DFT results

Task: estimate the r2SCAN result for cubic Ca3Sn [Pm-3m].
Answer: spin polarization of the current (negative for minority spin) 0.00 %, minimum plasma frequency over all directions 0.61 eV, largest principal value of the plasma frequency tensor 0.61 eV, resistivity–MFP product 364.1 10⁻¹⁶ Ω m², ρ0λ along the optimal transport axis 364.1 10⁻¹⁶ Ω m² and ρλ along the worst axis 364.1 10⁻¹⁶ Ω m²

Q: What does r2SCAN give for MoIr2 [Pnma]?
A: The spin polarization of the current (negative for minority spin) is 0.00 %, the minimum plasma frequency over all directions is 3.31 eV, the largest principal value of the plasma frequency tensor is 4.44 eV, the resistivity–MFP product is 18.0 10⁻¹⁶ Ω m², the ρ0λ along the optimal transport axis is 13.4 10⁻¹⁶ Ω m² and the ρλ along the worst axis is 23.2 10⁻¹⁶ Ω m².